DFT results

At the r2SCAN+rVV10 level, chalcopyrite AgInSe2 (space group I-42d) (at 300 K) shows a force from third-order IFCs as % of that from second-order IFCs at classical thermal displacements of 24, a four-phonon percentage of the total scattering rate of heat-carrying phonons of 45 and a wave-like tunneling share of κ$_L$ in percent of 22.
According to PET-OMat-S (machine-learned potential), Ni3Zn3Ga (space group R-3m) has a mean atomic volume of 13.4 Å³ per atom.
According to r2SCAN+rVV10, a rhombohedral RbLaS₂ (0001)/SiO₂ (100) (P4₃2₁2) junction has a minimum atom–atom distance between film and substrate of 2.13 Å and an interface dipole of -7.46 eV.
According to r2SCAN+rVV10, Pm-3m TiTc(111) on R-3m YOF(0001) has a minimum atom–atom distance between film and substrate of 2.42 Å and an interface dipole of 0.84 eV.
At the r2SCAN meta-GGA level, a Hg$_2$CuPtPd$_2$(10-12) slab (space group P3m1) shows a specific surface energy of 1.00 J/m².
According to r2SCAN with spin–orbit coupling, 2H-tin disulfide (space group P-3m1) has an intrinsic conductivity normalised by the relaxation time τ at 900 K of 0.00064 ×10¹⁸ per Ω m s.
At the r2SCAN meta-GGA level, SnGa$_6$Zn$_3$ (space group Cmc2$_1$) shows a n(Sn 5s) per atom summed over filled states of 1.4, a band center ε_5s − E$_F$ of occupied Sn states of -6.80 eV, a n(Sn 5p) per atom summed over filled states of 2.4 and a band center ε_5p − E$_F$ of occupied Sn states of -3.33 eV.
According to MACE-MPA-0+D3(BJ) (machine-learned potential), a 2D form of PtHf$_3$S$_8$ (space group P2/m) (1 layer) has a formation enthalpy of -1.22 eV atom⁻¹.
At the r2SCAN meta-GGA level, InZn$_2$ (space group P6$_3$/mmc) shows a Re ε$_r$ at 633 nm wavelength of -41 and an imaginary permittivity ε″ at 633 nm of 21.
At the r2SCAN+rVV10 level, a C$_{13}$H$_{14}$Cl$_2$N$_2$Pb(001) slab (space group P2$_1$/m) (2 H termination above 2 H and Cl, from the bulk band edges) shows a surface IP of 5.62 eV.
At the DFT-LDA level, BiLi$_3$Se$_4$ (space group I-42m) shows a hole effective mass m$_h$* harmonically averaged over directions of 0.379 m_0.
At the r2SCAN meta-GGA level, YGd$_7$O$_{12}$ (space group I2$_1$2$_1$2$_1$) (at 600 K) shows an a-axis lattice thermal conductivity of 4.6 W m⁻¹ K⁻¹, a phonon thermal conductivity along b of 4.6 W m⁻¹ K⁻¹ and a phonon thermal conductivity parallel to c of 4.5 W m⁻¹ K⁻¹.
According to r2SCAN meta-GGA, ScAsO4 (space group Cmcm) (at 300 K) has a force from third-order IFCs as % of that from second-order IFCs at classical thermal displacements of 15, a four-phonon percentage of the total scattering rate of heat-carrying phonons of 4 and a wave-like tunneling share of κ$_L$ in percent of 4.
According to r2SCAN meta-GGA, Al₂SSeTe (space group No. 8) (fixed Ga₂SSeTe cell) has an average distance from each atom to its closest neighbor of 2.366 Å and an Al-site bond length averaged over the 4 nearest neighbours of 2.442 Å.
At the r2SCAN meta-GGA level, FeMoVTa (space group F-43m) shows a m(Ta) of -0.29 μ_B, a m(V) of -1.11 μ_B, a m(Mo) of 0.34 μ_B and a m(Fe) of 2.24 μ_B.
At the r2SCAN meta-GGA level, A15 AlV$_3$ shows a bare Drude plasma energy of 2.65 eV, a lowest bulk plasmon energy of 18.95 eV, a solar energy absorption of an opaque layer of 41 %, a light transmittance τ$_v$ of a 10 nm layer of 16 % and a mean imaginary part of the interband dielectric function from 800 to 2500 nm of 44.